DFT results

Crystal & Symmetry & Method & Formation energy [eV per atom] \\
\hline
K$_{3}$AuC$_{4}$N$_{4}$ & R3c, No. 161 & r²SCAN+SOC & -0.27 \\
Rb$_{4}$PuO$_{5}$ & I4, No. 79 & DFT-r2SCAN & -2.12 \\
ordered Cd$_{0.75}$Hg$_{0.25}$S$_{0.75}$Se$_{0.25}$ & P4/mmm, No. 123 & DFT-r2SCAN & -0.52 \\
Sn5As2Te2 & P-3m1 & r²SCAN+rVV10 & -0.15 \\